At the r2SCAN+D3(BJ) level, C5H5N3O (space group P-1) (at 2 GPa) shows a minimum optical phonon frequency ω_min at the Γ point (imaginary modes negative) of 59.62 cm-1.